With r2SCAN + SOC, we obtain for electron carriers in HoSe2Tl [R-3m] a peak thermoelectric power factor per relaxation time at 300 K of 22 ×10¹⁰ W/(m K² s), a peak thermoelectric power factor per relaxation time at 600 K of 65 ×10¹⁰ W/(m K² s) and a peak thermoelectric power factor per relaxation time at 900 K of 100 ×10¹⁰ W/(m K² s).
Calculations on free holes in Ba3S5Ti [I4/mcm] with HSE06 + SOC yield a peak thermoelectric power factor per relaxation time at 300 K of 8.5 ×10¹⁰ W/(m K² s), a peak thermoelectric power factor per relaxation time at 600 K of 22 ×10¹⁰ W/(m K² s) and a peak thermoelectric power factor per relaxation time at 900 K of 31 ×10¹⁰ W/(m K² s).
With HSE06 + SOC, we obtain for electrons in Y2RhSbO7 [Imma] a highest power factor normalised by the relaxation time at 300 K with a Seebeck coefficient of magnitude no less than 100 microvolts per K of 3.6 ×10¹⁰ W/(m K² s) and a highest power factor normalised by the relaxation time at 600 K with a Seebeck coefficient of magnitude no less than 100 microvolts per K of 11 ×10¹⁰ W/(m K² s).
Calculations on free holes in C6H6KNaO7 [P-1] with r2SCAN + SOC yield a peak thermoelectric power factor per relaxation time at 300 K of 17 ×10¹⁰ W/(m K² s).
With r2SCAN + SOC, we obtain for electrons in PbP7 [P21/c] (remark: The undoped crystal's own electrons and holes change the coefficient by 10 μV/K or more up to 10¹⁹ per cm³ at 900 K, and the second set's often at heavier doping and lower temperature too. Those values hang on the gap, and on giving electrons and holes the same relaxation time. r2SCAN usually makes a gap too narrow. HSE06 gives these bands a gap of 1.21 eV) a peak thermoelectric power factor per relaxation time at 300 K of 9.5 ×10¹⁰ W/(m K² s), a peak thermoelectric power factor per relaxation time at 600 K of 18 ×10¹⁰ W/(m K² s) and a peak thermoelectric power factor per relaxation time at 900 K of 25 ×10¹⁰ W/(m K² s).
With HSE06 + SOC, we obtain for free holes in ordered Ba0.75Ca0.25Se [Cmmm] a highest power factor normalised by the relaxation time at 300 K with a Seebeck coefficient of magnitude no less than 100 microvolts per K of 8.1 ×10¹⁰ W/(m K² s).
Calculations on free holes in GaP with HSE06 + SOC yield a peak thermoelectric power factor per relaxation time at 300 K of 14 ×10¹⁰ W/(m K² s), a peak thermoelectric power factor per relaxation time at 600 K of 42 ×10¹⁰ W/(m K² s) and a peak thermoelectric power factor per relaxation time at 900 K of 76 ×10¹⁰ W/(m K² s).
With HSE06, we obtain for free holes in HoRbSe2 [R-3m] a peak thermoelectric power factor per relaxation time at 300 K of 11 ×10¹⁰ W/(m K² s), a peak thermoelectric power factor per relaxation time at 600 K of 24 ×10¹⁰ W/(m K² s) and a peak thermoelectric power factor per relaxation time at 900 K of 37 ×10¹⁰ W/(m K² s).
With r2SCAN + SOC, we obtain for electron carriers in F7PbTa [P21/m] a peak thermoelectric power factor per relaxation time at 300 K of 6.9 ×10¹⁰ W/(m K² s), a peak thermoelectric power factor per relaxation time at 600 K of 12 ×10¹⁰ W/(m K² s) and a peak thermoelectric power factor per relaxation time at 900 K of 14 ×10¹⁰ W/(m K² s).
With r2SCAN + SOC, we obtain for free holes in rock-salt BaSe a highest power factor normalised by the relaxation time at 300 K with a Seebeck coefficient of magnitude no less than 100 microvolts per K of 13 ×10¹⁰ W/(m K² s).
With r2SCAN + SOC, we obtain for electron carriers in CrB-type SiSr (remark: The undoped crystal's own electrons and holes change the coefficient by 10 μV/K or more up to 10²¹ per cm³ at 300 K, up to 10²¹ at 600 K and up to 10²¹ at 900 K, and the second set's often at heavier doping and lower temperature too. Those values, of which some even have their sign reversed, hang on the overlap, and on giving electrons and holes the same relaxation time. r2SCAN can close a real gap) a peak thermoelectric power factor per relaxation time at 300 K of 0.0096 ×10¹⁰ W/(m K² s), a peak thermoelectric power factor per relaxation time at 600 K of 1.1 ×10¹⁰ W/(m K² s) and a peak thermoelectric power factor per relaxation time at 900 K of 4.7 ×10¹⁰ W/(m K² s).
With r2SCAN + SOC, we obtain for holes in Ba2BiInS5 [Cmc21] a peak thermoelectric power factor per relaxation time at 300 K of 9.7 ×10¹⁰ W/(m K² s), a peak thermoelectric power factor per relaxation time at 600 K of 19 ×10¹⁰ W/(m K² s) and a peak thermoelectric power factor per relaxation time at 900 K of 23 ×10¹⁰ W/(m K² s).
Calculations on free holes in ClLuO4W [P-1] with HSE06 + SOC yield a peak thermoelectric power factor per relaxation time at 300 K of 23 ×10¹⁰ W/(m K² s), a peak thermoelectric power factor per relaxation time at 600 K of 31 ×10¹⁰ W/(m K² s) and a peak thermoelectric power factor per relaxation time at 900 K of 33 ×10¹⁰ W/(m K² s).
With HSE06 + SOC, we obtain for holes in Mg2Cd3TeS4 [I-4m2] a peak thermoelectric power factor per relaxation time at 300 K of 28 ×10¹⁰ W/(m K² s), a peak thermoelectric power factor per relaxation time at 600 K of 49 ×10¹⁰ W/(m K² s) and a peak thermoelectric power factor per relaxation time at 900 K of 60 ×10¹⁰ W/(m K² s).
Calculations on free holes in wurtzite AsGa [P63mc] with r2SCAN + SOC (remark: The undoped crystal's own electrons and holes change the coefficient by 10 μV/K or more up to 10¹⁸ per cm³ at 900 K, and the second set's often at heavier doping and lower temperature too. Those values hang on the gap, and on giving electrons and holes the same relaxation time. r2SCAN usually makes a gap too narrow. HSE06 gives these bands a gap of 1.23 eV) yield a peak thermoelectric power factor per relaxation time at 300 K of 4.2 ×10¹⁰ W/(m K² s), a peak thermoelectric power factor per relaxation time at 600 K of 16 ×10¹⁰ W/(m K² s) and a peak thermoelectric power factor per relaxation time at 900 K of 33 ×10¹⁰ W/(m K² s).
With r2SCAN + SOC, we obtain for electrons in wolframite-type ScTaO4 [P2/c] a peak thermoelectric power factor per relaxation time at 300 K of 30 ×10¹⁰ W/(m K² s), a peak thermoelectric power factor per relaxation time at 600 K of 38 ×10¹⁰ W/(m K² s) and a peak thermoelectric power factor per relaxation time at 900 K of 37 ×10¹⁰ W/(m K² s).
With r2SCAN + SOC, we obtain for electron carriers in CsHO5Si2 [Pnma] a peak thermoelectric power factor per relaxation time at 300 K of 2.9 ×10¹⁰ W/(m K² s), a peak thermoelectric power factor per relaxation time at 600 K of 8.5 ×10¹⁰ W/(m K² s) and a peak thermoelectric power factor per relaxation time at 900 K of 15 ×10¹⁰ W/(m K² s).
With HSE06 + SOC, we obtain for free holes in BaNbO3 [P63/mmc] a peak thermoelectric power factor per relaxation time at 300 K of 11 ×10¹⁰ W/(m K² s), a peak thermoelectric power factor per relaxation time at 600 K of 25 ×10¹⁰ W/(m K² s) and a peak thermoelectric power factor per relaxation time at 900 K of 37 ×10¹⁰ W/(m K² s).
Calculations on electron carriers in C6H4N10S2Zn [C2/c] with HSE06 + SOC yield a peak thermoelectric power factor per relaxation time at 300 K of 4.0 ×10¹⁰ W/(m K² s), a peak thermoelectric power factor per relaxation time at 600 K of 5.6 ×10¹⁰ W/(m K² s) and a peak thermoelectric power factor per relaxation time at 900 K of 5.0 ×10¹⁰ W/(m K² s).
With HSE06 + SOC, we obtain for free holes in Cu2SeTe2Zr [C2/m] a highest power factor normalised by the relaxation time at 900 K with a Seebeck coefficient of magnitude no less than 100 microvolts per K of 17 ×10¹⁰ W/(m K² s).
Calculations on holes in AgScP2S6 [P-31c] with HSE06 + SOC yield a peak thermoelectric power factor per relaxation time at 300 K of 19 ×10¹⁰ W/(m K² s), a peak thermoelectric power factor per relaxation time at 600 K of 28 ×10¹⁰ W/(m K² s) and a peak thermoelectric power factor per relaxation time at 900 K of 31 ×10¹⁰ W/(m K² s).
Calculations on electron carriers in F6NiRb2 [Fm-3m] with HSE06 + SOC yield a peak thermoelectric power factor per relaxation time at 300 K of 13 ×10¹⁰ W/(m K² s), a peak thermoelectric power factor per relaxation time at 600 K of 15 ×10¹⁰ W/(m K² s) and a peak thermoelectric power factor per relaxation time at 900 K of 13 ×10¹⁰ W/(m K² s).
With r2SCAN + SOC, we obtain for electron carriers in beta-CaO3Si [P-1] a peak thermoelectric power factor per relaxation time at 300 K of 2.9 ×10¹⁰ W/(m K² s), a peak thermoelectric power factor per relaxation time at 600 K of 8.1 ×10¹⁰ W/(m K² s) and a peak thermoelectric power factor per relaxation time at 900 K of 15 ×10¹⁰ W/(m K² s).
With r2SCAN + SOC, we obtain for electron carriers in As3Rb2 [Fmmm] (remark: The undoped crystal's own electrons and holes change the coefficient by 10 μV/K or more up to 10¹⁸ per cm³ at 600 K and up to 10¹⁹ at 900 K, and the second set's often at heavier doping and lower temperature too. Those values, of which some even have their sign reversed, hang on the gap, and on giving electrons and holes the same relaxation time. r2SCAN usually makes a gap too narrow. HSE06 gives these bands a gap of 0.93 eV) a peak thermoelectric power factor per relaxation time at 300 K of 11 ×10¹⁰ W/(m K² s), a peak thermoelectric power factor per relaxation time at 600 K of 22 ×10¹⁰ W/(m K² s) and a peak thermoelectric power factor per relaxation time at 900 K of 31 ×10¹⁰ W/(m K² s).
With r2SCAN + SOC, we obtain for electron carriers in antiperovskite CSc3Tl (remark: The undoped crystal's own electrons and holes change the coefficient by 10 μV/K or more up to 10²⁰ per cm³ at 300 K, up to 10²⁰ at 600 K and up to 10²¹ at 900 K, and the second set's often at heavier doping and lower temperature too. Those values, of which some even have their sign reversed, hang on the overlap, and on giving electrons and holes the same relaxation time. r2SCAN can close a real gap. HSE06 gives these bands no gap) a peak thermoelectric power factor per relaxation time at 300 K of 8.4 ×10¹⁰ W/(m K² s), a peak thermoelectric power factor per relaxation time at 600 K of 27 ×10¹⁰ W/(m K² s) and a peak thermoelectric power factor per relaxation time at 900 K of 37 ×10¹⁰ W/(m K² s).
With HSE06 + SOC, we obtain for electron carriers in I2PdTe [P-1] a peak thermoelectric power factor per relaxation time at 300 K of 9.0 ×10¹⁰ W/(m K² s), a peak thermoelectric power factor per relaxation time at 600 K of 26 ×10¹⁰ W/(m K² s) and a peak thermoelectric power factor per relaxation time at 900 K of 44 ×10¹⁰ W/(m K² s).
Calculations on holes in KPt2Se3 [R-3m] with r2SCAN + SOC (remark: The undoped crystal's own electrons and holes change the coefficient by 10 μV/K or more up to 10¹⁹ per cm³ at 900 K, and the second set's often at heavier doping and lower temperature too. Those values, of which some even have their sign reversed, hang on the gap, and on giving electrons and holes the same relaxation time. r2SCAN usually makes a gap too narrow. HSE06 gives these bands a gap of 1.44 eV) yield a peak thermoelectric power factor per relaxation time at 300 K of 12 ×10¹⁰ W/(m K² s), a peak thermoelectric power factor per relaxation time at 600 K of 22 ×10¹⁰ W/(m K² s) and a peak thermoelectric power factor per relaxation time at 900 K of 27 ×10¹⁰ W/(m K² s).
Calculations on electrons in KAg2PS4 [I-42m] with r2SCAN + SOC yield a peak thermoelectric power factor per relaxation time at 300 K of 2.1 ×10¹⁰ W/(m K² s), a peak thermoelectric power factor per relaxation time at 600 K of 9.2 ×10¹⁰ W/(m K² s) and a peak thermoelectric power factor per relaxation time at 900 K of 21 ×10¹⁰ W/(m K² s).
With r2SCAN + SOC, we obtain for electron carriers in AgO6SbSr2 [P21/c] (remark: The undoped crystal's own electrons and holes change the coefficient by 10 μV/K or more up to 10¹⁸ per cm³ at 900 K, and the second set's often at heavier doping and lower temperature too. Those values hang on the gap, and on giving electrons and holes the same relaxation time. r2SCAN usually makes a gap too narrow) a peak thermoelectric power factor per relaxation time at 300 K of 21 ×10¹⁰ W/(m K² s), a peak thermoelectric power factor per relaxation time at 600 K of 30 ×10¹⁰ W/(m K² s) and a peak thermoelectric power factor per relaxation time at 900 K of 33 ×10¹⁰ W/(m K² s).
With r2SCAN + SOC, we obtain for free holes in CaMg2Sb2 [P-3m1] (remark: The undoped crystal's own electrons and holes change the coefficient by 10 μV/K or more up to 10¹⁸ per cm³ at 900 K, and the second set's often at heavier doping and lower temperature too. Those values hang on the gap, and on giving electrons and holes the same relaxation time. r2SCAN usually makes a gap too narrow. HSE06 gives these bands a gap of 1.14 eV) a highest power factor normalised by the relaxation time at 300 K with a Seebeck coefficient of magnitude no less than 100 microvolts per K of 3.2 ×10¹⁰ W/(m K² s).
Calculations on electron carriers in Au2F8Sn [P-1] with HSE06 + SOC yield a peak thermoelectric power factor per relaxation time at 300 K of 20 ×10¹⁰ W/(m K² s), a peak thermoelectric power factor per relaxation time at 600 K of 21 ×10¹⁰ W/(m K² s) and a peak thermoelectric power factor per relaxation time at 900 K of 17 ×10¹⁰ W/(m K² s).
Calculations on electron carriers in wurtzite AlAs [P63mc] with HSE06 + SOC yield a peak thermoelectric power factor per relaxation time at 300 K of 40 ×10¹⁰ W/(m K² s), a peak thermoelectric power factor per relaxation time at 600 K of 100 ×10¹⁰ W/(m K² s) and a peak thermoelectric power factor per relaxation time at 900 K of 170 ×10¹⁰ W/(m K² s).